Calculated properties

Calculations on BaPtZn (P63/mmc) with DFT-r2SCAN yield a lightness (L*) of 74, a redness (a*) of 0.00, a b* value of 7 and a CIELAB chroma of 7. Calculations on Pt2AgB (Cmcm) with DFT-r2SCAN yield a lightness (L*) of 79, a redness (a*) of 2, a b* value of 1 and a CIELAB chroma of 2. With DFT-r2SCAN, we obtain for Hf3Ti2Al4 (C2/m) a lightness (L*) of 77, a redness (a*) of 1, a b* value of -1 and a CIELAB chroma of 1. Calculations on NiRh5In6 (P2/m) with DFT-r2SCAN yield a lightness (L*) of 75, a redness (a*) of 1, a b* value of 6 and a CIELAB chroma of 6. With r²SCAN+rVV10, we obtain for ordered CoSe0.5S1.5 (P-3m1) a lightness (L*) of 75, a redness (a*) of 0.00, a b* value of 1 and a CIELAB chroma of 1. With DFT-r2SCAN, we obtain for Ba8Au3In2 (Cmmm) a lightness (L*) of 67, a redness (a*) of 0.00, a b* value of 3 and a CIELAB chroma of 3. With DFT-r2SCAN, we obtain for Ni5GeP (P4/mmm) a lightness (L*) of 81, a redness (a*) of -1, a b* value of 5 and a CIELAB chroma of 5. Calculations on SrMg2Au2In (P-3m1) with DFT-r2SCAN yield a lightness (L*) of 85, a redness (a*) of -3, a b* value of -3 and a CIELAB chroma of 4.